Calculated properties

Formula; Symmetry; Method; Remark; Magnetic moment [μB/formula unit]
quadruple perovskite SrCu3Fe4O12; -; r2SCAN meta-GGA; -; 13.04
Cs3Au3Bi2; C2/m; r2SCAN meta-GGA; -; 0.00
Sc5Ga2Si; I4/mcm; r2SCAN meta-GGA; -; 0.92
K3V3C2O12; P31m; r2SCAN meta-GGA; another spin order may be lower; 2.0
NbNi7Pt4; P-1; r2SCAN meta-GGA; -; 4.65
Pr2Ti2O3Se2; I4/mmm; r2SCAN meta-GGA; 4f moments left out; 0.00
SnGe4Si3; P-43m; HSE06 hybrid DFT; -; 0.00
Ba2PrRuO6; C2/m; r2SCAN+rVV10; 4f moments left out; 0.00
Sc7Ta2N11; P4/mmm; r2SCAN+rVV10; -; 0.00
NaInSi2O6 clinopyroxene; -; r2SCAN meta-GGA; -; 0.00
CsCoGeO4; Pna21; PBE+U; -; 0.00
CoNiH2; P4/mmm; vdW-DF-cx; other calculations of this phase find no net moment; 1.13
ErMo2GaAl3; Fmm2; r2SCAN meta-GGA; 4f moments left out; 0.00
Ba2Co4O7; Imm2; r2SCAN+U; -; 0.00
Co5WSi4; P4/mmm; DFT (PBEsol); another spin order may be lower; 2.41
Li2Rh3Ge; R-3m; r2SCAN meta-GGA; the magnetic order is undecided; 0.00